Computed values

According to PBEsol, the (100) K3 Ni1 O2 surface (P42/mnm) (6.0 Å film) has a work function Φ of 1.86 eV. At the r2SCAN level, the (100) Fe3C-type Pt3Si surface (5.5 Å film) shows a work function Φ of 5.10 eV. At the r2SCAN+rVV10 level, the (100) Co1 Ge1 Si1 Ti1 surface (Pmn21) (5.7 Å film) shows a work function Φ of 4.56 eV. According to r2SCAN+rVV10, the (100) surface of Hf2CoSn (P21/m) (5.4 Å film) has a work function Φ of 4.32 eV. According to r2SCAN, the (111) antiperovskite Mn3ZnN surface has a work function Φ of 4.61 eV. According to r2SCAN+rVV10, the (001) surface of BaSr2SnO (P4/mmm) (ending in Sr2O over BaSn) has a work function Φ of 2.93 eV. According to r2SCAN, the (111) A15 chromium metal surface (3 Cr termination above Cr) has a work function Φ of 4.16 eV. As measured, Cr (phase not stated) has a work function of 4.5 eV (clean surface in vacuum). At the r2SCAN level, the (10-11) surface of Nb7Co6 (R-3m) (ending in Nb over 2 Co) shows a work function Φ of 4.13 eV. At the r2SCAN level, the (100) Co1 Ni1 surface (Pmma) shows a work function Φ of 5.02 eV. According to r2SCAN, the (001) Hf8 N2 O1 surface (C2/m) has a work function Φ of 3.94 eV. At the r2SCAN level, the (312) surface plane of ZrAs2 (zirconium diarsenide) (I4/mcm) shows a work function Φ of 4.63 eV. At the PBEsol level, a (100)-cut slab of Hf2 In5 (about 10 Å thick) shows a work function Φ of 3.84 eV. At the PBEsol level, the (100) Ir1 Ni1 Sb2 Sr1 surface (P4/nmm) (13.6 Å film) shows a work function Φ of 4.03 eV. At the r2SCAN level, the (100) Sn1 Zn1 Zr6 surface (Pm-3) (half a plane of Zr termination above Zr2Zn) shows a work function Φ of 3.56 eV. At the r2SCAN level, the (100) Cs1 F6 Ni2 surface (Fd-3m) (2 F (out of CsF4) termination above F) shows a work function Φ of 7.57 eV. According to r2SCAN, the (100) Sn1 Zr2 surface (Pnma) (Zr termination above Zr and Sn) has a work function Φ of 3.60 eV.